With DFT-r2SCAN, we obtain for monoclinic Au4CoS7Sn2 (space group C2) (remark: not the ground state) a cell volume V (28 atoms) of 685.5 Å³.

Calculations on monoclinic Co2Sn5Y4 (space group C2/m) with DFT-r2SCAN yield a cell volume V of 509.8 Å³ and a number of atoms in the cell of 22.

Calculations on tetragonal Al6O16Sr4W (space group I-4) with DFT-r2SCAN yield a cell volume V of 852.7 Å³ and a number of formula units Z of 2.

Calculations on tetragonal CaInMgZn4 (space group I-4m2) with PET-MAD-S 1.6 (machine-learned potential) yield a cell volume V (14 atoms) of 268.6 Å³ and a volume per atom of 19.18 Å³.

With r2SCAN+U, we obtain for monoclinic MgO5Ti2 (space group C2/c) a cell volume V of 337.9 Å³, a number of atoms in the cell of 32 and a volume per atom of 10.56 Å³.

With DFT-r2SCAN, we obtain for ilmenite BiNaO3 (space group R-3) a cell volume V (hexagonal axes) of 428.7 Å³ and a number of formula units Z of 6.

Calculations on trigonal Al4BiIn2P5 (space group P3m1) with DFT-r2SCAN yield a cell volume V (Z = 1) of 287.1 Å³.

Calculations on trigonal BLiPt2 (space group P-3m1) with DFT-HSE06 yield a cell volume V (4 atoms) of 54.04 Å³.

With DFT-r2SCAN, we obtain for rhombohedral Cr6S8Y (space group R-3) a cell volume V (hexagonal axes, Z = 3) of 803.7 Å³ and a volume per atom of 17.86 Å³.

Calculations on RbCdCoF6 (space group Imma) with PBE+U yield a cell volume V (36 atoms) of 588.6 Å³.

Calculations on rhombohedral AuCu5Sn6 (space group R-3) with MACE-MPA-0 (machine-learned potential) yield a cell volume V (hexagonal axes) of 726.0 Å³ and a number of formula units Z of 3.

With DFT-r2SCAN, we obtain for Cd4LaY (space group F-43m) a cell volume V (24 atoms) of 599.9 Å³.

Calculations on trigonal AgAu2Pd9 (space group P-3m1) with r2SCAN+SOC yield a cell volume V (Z = 1) of 185.7 Å³.

With SevenNet-0+D3(BJ) (machine-learned potential), we obtain for orthorhombic InN3Sc2 (space group Immm) a cell volume V of 139.7 Å³ and a number of atoms in the cell of 12.

With r2SCAN+U, we obtain for MnNbSbO6 (space group P312) a cell volume V (Z = 1) of 109.8 Å³ and a volume per atom of 12.20 Å³.

Calculations on orthorhombic As2CsNa5 (space group Immm) with DFT-PBEsol yield a cell volume V (16 atoms) of 516.9 Å³.